Computed values

Crystal; Space group; System; Theory; Remark; Result
YPd4CuSn2; R-3m; -; DFT (r2SCAN); -; "shear modulus of elasticity 23.7 GPa; Young's modulus 66.4 GPa; Poisson's ratio 0.40; density 9.62 g/cm^3; hydrostatic bulk modulus 103 GPa; universal anisotropy index A^U 3.6"
MoO3; P63/m; N on O's site, site 6h at 0.5 0.42 0.25; r2SCAN with HSE06 band edges; -; "number of unpaired electrons (q = +3) 0.00; number of unpaired electrons (q = +2) 1; number of unpaired electrons (q = +1) 0.00; number of unpaired electrons (q = -1) 0.00"
Zr28Ti8CoIn8Pb8C20Bi3; Cm; -; DFT (r2SCAN); -; calculated bandgap energy 0.00 eV
LiBa2ReN4; P21/m; N interstitial (N_{i}), in the growth that favours it most; r2SCAN with HSE06 band edges; -; "formation energy (charge +1, Fermi level at VBM) 1.29 eV; formation energy (charge 0, Fermi level at VBM) 2.57 eV; formation energy (charge -1, Fermi level at VBM) 4.74 eV"
La2ZrAg; P4/mmm; -; DFT (r2SCAN); -; "ε_2 at 0.5 eV excluding the intraband (Drude) term 76; ε_2 at 0.75 eV excluding the intraband (Drude) term 57; ε_2 at 1 eV excluding the intraband (Drude) term 45; ε_2 at 1.25 eV excluding the intraband (Drude) term 41; ε_2 at 1.5 eV excluding the intraband (Drude) term 38; ε_2 at 2 eV excluding the intraband (Drude) term 18"
CsY2Zr3N6; P-3m1; -; r2SCAN+rVV10; -; "percentage area of the main crystallographic form in the equilibrium habit 67 %; Wulff shape elongation 1; Wulff crystal sphericity 0.62; 5 nm particle formation energy -1.659 eV/atom"
VNi4Zn3; P4/mmm; -; DFT (r2SCAN); -; "bare plasma frequency ω_pl 4.94 eV; Fermi velocity v_F (rms) 4.60 ×10⁵ m/s; electrical resistivity times electron MFP 10.2 ×10⁻¹⁶ Ω m²; min. plasma freq. 4.79 eV; ω_p,max 5.24 eV; product of bulk resistivity and mean free path (ρ_0λ) along the optimal axis 10.1 ×10⁻¹⁶ Ω m²"
Li2Mg2P3O9N; P213; P-site vacancy (V_{P}); r2SCAN with HSE06 band edges; -; "number of unpaired electrons (q = +3) 0.00; number of unpaired electrons (q = +1) 0.00; number of unpaired electrons (q = -1) 0.00; number of unpaired electrons (q = -2) 1; number of unpaired electrons (q = -3) 0.00"
Sc2Rh3Ir3; Pmmm; -; DFT (r2SCAN); -; "ε_2 at 0.5 eV excluding the intraband (Drude) term 39; ε_2 at 0.75 eV excluding the intraband (Drude) term 46; ε_2 at 1 eV excluding the intraband (Drude) term 79; ε_2 at 1.25 eV excluding the intraband (Drude) term 71; ε_2 at 1.5 eV excluding the intraband (Drude) term 52; ε_2 at 2 eV excluding the intraband (Drude) term 27"
Fr2WOCl5; I4mm; -; HSE12; -; calculated bandgap energy 0.00 eV
Na2PbNiCl6; R3; -; r2SCAN+U+rVV10 shifted to the HSE06 gap; -; "direct absorption onset at α = 1 μm⁻¹ 3.82 eV; calculated offset of the absorption onset above the band gap 0.04 eV; direct absorption onset at α = 10 μm⁻¹ 3.93 eV; direct contribution to the absorption coefficient at 589 nm 0.00 per μm; maximum theoretical PV efficiency for a 0.5-micrometer-thick absorber (direct absorption only) 0.2 %"
Cu4GaGe; Imma; -; DFT (r2SCAN); -; "hyperbolic spectral bandwidth Δ(ħω) 0.00 eV; average interband contribution to Im(ε) in the 800–2500 nm range 57"
Ba2ZnAs2(010) (Ibam)/HgCdO2(100) (C2/m) junction; -; -; r2SCAN+rVV10; -; "interface separation energy 0.830 J m⁻²; shortest interatomic distance across the interface 2.67 Å"
Ca3BiTe; Cmce; -; r2SCAN+rVV10; -; "vibrational free energy at 50 K 22 meV atom⁻¹; vibrational free energy at 100 K 16 meV atom⁻¹; vibrational free energy at 200 K -10 meV atom⁻¹; vibrational free energy at 298 K -48 meV atom⁻¹; vibrational free energy at 600 K -207 meV atom⁻¹; vibrational free energy at 1000 K -478 meV atom⁻¹"
ScZr2N2; Immm; -; MACE-MPA-0 (machine-learned potential); -; "G_VRH 87.12 GPa; aggregate Young's modulus Y (VRH) 216.6 GPa; ν_H 0.243; polycrystalline longitudinal elastic wave velocity v_l 6.613 km s⁻¹; polycrystalline transverse sound velocity 3.852 km s⁻¹; Debye temperature derived from elastic moduli 522.3 K"
Cr5Ir; P4/mmm; at 2 GPa; PBEsol+SOC; doubtful: the average over energy may be far from the value at the Fermi level itself, and can even change the other way; electronic DOS in a window of about ±0.2 eV centered on the Fermi energy 1.009 states/eV per atom
YVSbO6; Cc; -; r2SCAN+U; -; elastic modulus c46 -23.9 GPa
GeSbTe3; -; P atom occupying a Sb lattice site (P_{Sb}) in a sheet, 1 in 8; DFT-PBEsol; -; substitutional energy 0.64 eV
AuSnSb2; Cmmm; -; AM05; -; cell volume per atom 25.2 Å³/atom
CsTiI3; C2/c; -; r2SCAN+U+rVV10; -; "elastic modulus c11 30.5 GPa; elastic modulus c12 10.6 GPa; elastic modulus c13 7.1 GPa; elastic modulus c22 30.5 GPa; elastic modulus c23 6.8 GPa; elastic modulus c33 30.9 GPa"
Pt2ThS4; I41/a; -; r2SCAN+D4; -; cell volume per atom 20.1 Å³/atom
Pd6PtAu5; Cmmm; -; DFT (r2SCAN); -; "C_abs/V of a small sphere in water (400–700 nm) 19 μm²/μm³; C_abs/V of a small sphere in water (700–1350 nm) 4.1 μm²/μm³"
Fe3NiPd12; P4/mmm; -; DFT (r2SCAN); -; "ρλ figure of merit along the worst transport axis 14.6 ×10⁻¹⁶ Ω m²; current spin polarisation P 65 %"
Y2Pt4In3; P-3m1; -; hybrid DFT (HSE06); -; electronic DOS in a window of about ±0.2 eV centered on the Fermi energy 0.366 states/eV per atom